cubic TaMnCoGa [F-43m] / r2SCAN+rVV10 / cell volume 203.1 Å³ / number of atoms in the cell 16
Ca9Pd6H2 [R-3] / r2SCAN / cell volume V (hexagonal axes, Z = 3) 1155 Å³
monoclinic KAu<sub>2</sub>I<sub>3</sub> [C2/m] / r2SCAN+rVV10 / unit-cell volume 949.0 Å³ / number of formula units Z 4 / volume per atom 39.54 Å³
rhombohedral In<sub>2</sub>TeSe [R3m] / PBE+D3(BJ) / unit cell volume (hexagonal axes) 382.6 Å³ / number of formula units Z 3
ZrSiC2 [R3m] / PBEsol / cell volume V (hexagonal axes, 12 atoms) 157.7 Å³
cubic platinum silicide (PtSi) [P2<sub>1</sub>3] / PBE / unit-cell volume 122.4 Å³ / number of atoms in the cell 8
monoclinic Hf<sub>5</sub>Zr<sub>7</sub>Fe<sub>2</sub>Ni<sub>2</sub> [C2] / PBEsol / unit-cell volume 592.4 Å³ / number of atoms in the cell 32
Pd2PtTl3 [Cccm] / r2SCAN / volume of the conventional unit cell (24 atoms) 520.8 Å³
Ag2CdPbS3Te [Cm] / PET-OMat-S (machine-learned potential) / volume of the unit cell (Z = 2) 449.8 Å³
orthorhombic Sc<sub>4</sub>AsP<sub>2</sub>Te [Cmmm] / r2SCAN / unit-cell volume 333.0 Å³ / number of formula units Z 2
rhombohedral RuMoCl<sub>6</sub> [R32] / r2SCAN+U+rVV10 / volume of the conventional unit cell (hexagonal axes, Z = 6) 1118 Å³
monoclinic CrRh<sub>3</sub>O<sub>6</sub> [P2<sub>1</sub>/c] / HSE06 / cell volume 399.6 Å³ / number of atoms in the cell 40 / volume per atom 9.990 Å³
Cs2NiAl4Si2 [I4/mmm] / r2SCAN+rVV10 / volume of the unit cell (Z = 2) 418.5 Å³
seifertite (silica) [Pbcn] / PBEsol / unit cell volume 92.50 Å³ / number of atoms in the cell 12
cubic palladium (Pd) [Fm-3m] / PBEsol / unit cell volume 57.89 Å³ / number of atoms in the cell 4 / volume per atom 14.47 Å³
orthorhombic YSc<sub>4</sub>GaN<sub>6</sub> [Pmmm] / vdW-DF3-opt2 / unit cell volume (Z = 1) 139.5 Å³ / volume per atom 11.63 Å³
YSi2 [P6/mmm] / HSE12s / cell volume 57.02 Å³ / number of formula units Z 1
trigonal AlB<sub>5</sub>N<sub>6</sub> [P31m] / PBEsol / cell volume (12 atoms) 78.62 Å³
cubic CoAl<sub>12</sub> [Im-3] / r2SCAN / cell volume (Z = 2) 407.9 Å³
monoclinic Au<sub>3</sub>P<sub>11</sub> [Cm] / r2SCAN / cell volume V 554.1 Å³ / number of formula units Z 2 / volume per atom 19.79 Å³
monoclinic Ag<sub>2</sub>Ga<sub>2</sub>SSe<sub>3</sub> [C2] / PET-OMat-S (machine-learned potential) / volume of the conventional unit cell (16 atoms) 396.7 Å³
hexagonal Ta<sub>2</sub>CB [P-6m2] / MS1 / volume of the conventional unit cell 54.27 Å³ / number of formula units Z 1
orthorhombic BaAuSn [Imm2] / r2SCAN / unit-cell volume 352.6 Å³ / number of formula units Z 4
tetragonal InAlZn<sub>2</sub> [P4/mmm] / r2SCAN / unit-cell volume 70.65 Å³ / number of formula units Z 1 / volume per atom 17.66 Å³